Crystal & Space group & Theory & Remark & Result \\
\hline
Tl$_{2}$CdSe$_{4}$ & No. 82 & r2SCAN+rVV10 & - & unit cell volume 409.9 Å³; number of atoms in the cell 14 \\
Mg$_{2}$Cd$_{3}$STe$_{4}$ & No. 160 & HSE06 hybrid DFT & - & unit cell volume (hexagonal axes) 972.9 Å³; number of atoms in the cell 30 \\
Sb2S3 & R-3m & PET-OMat-S+D3(BJ) (machine-learned potential) & - & unit cell volume (hexagonal axes, 15 atoms) 357.9 Å³; volume per atom 23.86 Å³ \\
Hf$_{2}$ZrC$_{3}$ & No. 164 & PET-OMAD-S (machine-learned potential) & - & unit cell volume 74.43 Å³; number of formula units Z 1 \\
AlB$_{3}$N$_{4}$ & No. 44 & GFN1-xTB (tight binding) & doubtful: it relaxed to a cell whose proportions differ from the given one's by over 8% & unit cell volume (16 atoms) 184.8 Å³ \\
Sr2NiGa3Ge4 & P-4m2 & r2SCAN meta-GGA & - & volume of the conventional unit cell (Z = 1) 203.6 Å³; volume per atom 20.36 Å³ \\
LaCoSb2 & P4/nmm & r2SCAN meta-GGA & - & unit-cell volume 198.3 Å³; number of atoms in the cell 8; volume per atom 24.79 Å³ \\
rock-salt NaBr & Fm-3m & GGA-PBE & - & volume of the conventional unit cell (8 atoms) 219.9 Å³ \\